[LDA] Ca2PtP (Amm2): unit-cell volume = 173.3 Å³, number of formula units Z = 2, volume per atom = 21.66 Å³
[PBEsol] hafnia (HfO2) (P42/nmc): conventional cell volume = 65.39 Å³, number of formula units Z = 2
[PBE] Ge2SeTe (R-3m): volume of the conventional unit cell (hexagonal axes, 12 atoms) = 300.7 Å³
[LDA] scandium indium nitride (ScInN2) (P3m1): unit cell volume = 57.62 Å³, number of atoms in the cell = 4, volume per atom = 14.40 Å³